First-principles data

orthorhombic TiPd₂Pt in Amm2 by r²SCAN -> 400–700 nm absorption cross section per volume of a sphere in water in the small-particle limit 7.6 μm²/μm³, 700–1350 nm absorption cross section per volume of a sphere in water in the small-particle limit 2.1 μm²/μm³
orthorhombic ScCu₂Ga₃ in Immm by r²SCAN -> 400–700 nm absorption cross section per volume of a sphere in water in the small-particle limit 12 μm²/μm³, 700–1350 nm absorption cross section per volume of a sphere in water in the small-particle limit 3.7 μm²/μm³
A15 Mo3Al in Pm-3n by r²SCAN -> 400–700 nm absorption cross section per volume of a sphere in water in the small-particle limit 9.2 μm²/μm³, 700–1350 nm absorption cross section per volume of a sphere in water in the small-particle limit 3.4 μm²/μm³
monoclinic Pt₅Cu₂ in C2/c by r²SCAN -> 400–700 nm absorption cross section per volume of a sphere in water in the small-particle limit 13 μm²/μm³, 700–1350 nm absorption cross section per volume of a sphere in water in the small-particle limit 2.7 μm²/μm³
cubic La₁₂Ni₆Bi in Im-3 by r²SCAN -> 400–700 nm absorption cross section per volume of a sphere in water in the small-particle limit 18 μm²/μm³, 700–1350 nm absorption cross section per volume of a sphere in water in the small-particle limit 5.3 μm²/μm³
ZrPd12Sn3 in P4/mmm by r²SCAN -> 400–700 nm absorption cross section per volume of a sphere in water in the small-particle limit 13 μm²/μm³, 700–1350 nm absorption cross section per volume of a sphere in water in the small-particle limit 2.9 μm²/μm³
WC-type ruthenium monoboride by r²SCAN -> 400–700 nm absorption cross section per volume of a sphere in water in the small-particle limit 13 μm²/μm³, 700–1350 nm absorption cross section per volume of a sphere in water in the small-particle limit 6.1 μm²/μm³
tetragonal Mg₂In₈Sn in P4/mmm by r²SCAN -> 400–700 nm absorption cross section per volume of a sphere in water in the small-particle limit 4.7 μm²/μm³, 700–1350 nm absorption cross section per volume of a sphere in water in the small-particle limit 1.3 μm²/μm³
triclinic Ta₄Nb₂W₅ in P-1 by r²SCAN -> 400–700 nm absorption cross section per volume of a sphere in water in the small-particle limit 13 μm²/μm³, 700–1350 nm absorption cross section per volume of a sphere in water in the small-particle limit 4.8 μm²/μm³
rhombohedral ordered Sr₀.₇₅Ca₀.₂₅Si₂ in R32 by r²SCAN -> 400–700 nm absorption cross section per volume of a sphere in water in the small-particle limit 8.8 μm²/μm³, 700–1350 nm absorption cross section per volume of a sphere in water in the small-particle limit 1.5 μm²/μm³
orthorhombic LaRu₂CP in Cmcm by r²SCAN -> 400–700 nm absorption cross section per volume of a sphere in water in the small-particle limit 13 μm²/μm³, 700–1350 nm absorption cross section per volume of a sphere in water in the small-particle limit 5.5 μm²/μm³
tetragonal Sr₂Pd₃Ga₄Al in P-4m2 by r²SCAN -> 400–700 nm absorption cross section per volume of a sphere in water in the small-particle limit 30 μm²/μm³, 700–1350 nm absorption cross section per volume of a sphere in water in the small-particle limit 4.2 μm²/μm³